Calculated properties

According to GGA-PBE, ZrNb5N6 (space group Cmmm) has a unit cell volume (24 atoms) of 264.3 Å³ and a volume per atom of 11.01 Å³.

At the GGA-PBE level, B3As3N8 (space group Pm) shows a volume of the conventional unit cell of 140.5 Å³ and a number of atoms in the cell of 14.

At the GGA-PBEsol level, Zr3Si (space group P4_2/n) shows a cell volume of 639.0 Å³ and a number of formula units Z of 8.

At the r²SCAN level, RhPdPt (space group P3m1) shows a conventional cell volume (3 atoms) of 44.19 Å³ and a volume per atom of 14.73 Å³.

At the r2SCAN+rVV10 level, RbCaBrCl2 (space group P4mm) shows a volume of the unit cell of 161.4 Å³ and a number of atoms in the cell of 5.

According to r²SCAN, Sc4TiCd5 (space group P4/mmm) (remark: doubtful) has a unit cell volume of 212.3 Å³, a number of atoms in the cell of 10 and a volume per atom of 21.23 Å³.

At the r²SCAN level, Ba2SrOI4 (space group P-1) shows a unit-cell volume of 623.0 Å³ and a number of formula units Z of 2.

At the r2SCAN+rVV10 level, YAuTe2 (space group C2/m) shows a conventional cell volume of 260.4 Å³ and a number of formula units Z of 2.